PBEsol gives C2NbSiTi3 in Cmcm, #63 a lowest optical phonon at the zone centre (negative if imaginary) of 110.2 cm⁻¹. SevenNet-l3i5 (machine-learned potential) gives O3Sr2Zn in P-3m1, #164 a lowest optical phonon at the zone centre (negative if imaginary) of -33.06 cm⁻¹. Hartree-Fock+SOC gives CdHgZn2S4 in P-42m a lowest optical phonon at the zone centre (negative if imaginary) of 50.84 cm⁻¹. MACE-MPA-0 (machine-learned potential) predicts that Cu2In6LaY in Amm2, #38 has a lowest optical phonon at the zone centre (negative if imaginary) of 15.96 cm⁻¹. LDA gives Ga4InSb5 in Imm2 a lowest optical phonon at the zone centre (negative if imaginary) of 40.37 cm⁻¹. r2SCAN predicts that GaAl2Sb3 in I-4m2 (at 1.5 GPa) has a lowest optical phonon at the zone centre (negative if imaginary) of 60.46 cm⁻¹, a mean lattice thermal conductivity at 300 K of 42.23 W/(m K), a lattice thermal conductivity across the c axis at 300 K of 44.48 W/(m K) and a mean lattice thermal conductivity at 300 K with a single isotope of each element of 43.20 W/(m K). rVV10 predicts that N2Y3 in R-3m, #166 has a lowest optical phonon at the zone centre (negative if imaginary) of 87.47 cm⁻¹. PBEsol predicts that PbSnTe3Tl2 in Cm, #8 has a lowest optical phonon at the zone centre (negative if imaginary) of 29.53 cm⁻¹. PET-OMat-S (machine-learned potential) predicts that In3La4Mg in R-3m, #166 has a lowest optical phonon at the zone centre (negative if imaginary) of 50.24 cm⁻¹. PBEsol gives Zr8LiPdAg2 in I4/mmm (+3% shear strain between [100] and [001]) a lowest optical phonon at the zone centre (negative if imaginary) of 43.74 cm⁻¹. r2SCAN predicts that InNZr2 MAX phase (ε_[0001] = -0.75%, uniaxial) has a lowest optical phonon at the zone centre (negative if imaginary) of 67.45 cm⁻¹. r2SCAN predicts that Ti4Fe in I4/m (+0.8% biaxial strain in the (001) plane) has a lowest optical phonon at the zone centre (negative if imaginary) of 81.83 cm⁻¹. Stillinger-Weber (force field) gives Hg2STe3Zn2 in Pm, #6 a lowest optical phonon at the zone centre (negative if imaginary) of 32.03 cm⁻¹. PBEsol predicts that TaSi4C4Sn in P3m1 has a lowest optical phonon at the zone centre (negative if imaginary) of 29.13 cm⁻¹. PET-OMat-S (machine-learned potential) gives Al2MgNi5 in I4/mmm, #139 a lowest optical phonon at the zone centre (negative if imaginary) of 160.6 cm⁻¹. GFN1-xTB (tight binding) gives GaAl3P3Sb in Cm a lowest optical phonon at the zone centre (negative if imaginary) of 33.83 cm⁻¹.